DFT results

Crystal	Symmetry	System	Method	Remark	Result
MgAl2O4	I41/amd	substitutional tungsten on the magnesium site, 1/4 substitution	LDA	doubtful: it includes the strain energy of another functional's geometry	substitution energy 9.75 eV
Fe2Co	Fd-3m	-	PBEsol+DMFT	-	largest long-lived d-shell local moment in the paramagnetic state 1.383 μ_B; largest instantaneous d-electron local moment 2.141 μ_B; quasiparticle mass enhancement factor m*/m_b 3.330
VFeCoSn	F-43m	-	r2SCAN + spin-orbit coupling	-	spin magnetization μ₀M 0.45 T
InBAl2Sb4	I-4	-	r²SCAN	doubtful	average electron effective mass 0.20 m_0